cupric sulfide (CuS) (F-43m)
functional: r2SCAN+rVV10
cell volume V (8 atoms): 136.2 Å³

Ru2Ag (R32)
functional: optB88-vdW
cell volume V (hexagonal axes, Z = 6): 270.5 Å³

AgNi2AlO4 (I-42m)
functional: r2SCAN+rVV10
cell volume V: 183.8 Å³
number of atoms in the cell: 16
volume per atom: 11.49 Å³

hafnium mononitride (HfN) (P63/mmc)
functional: PET-OMat-S (machine-learned potential)
cell volume V: 46.86 Å³
number of atoms in the cell: 4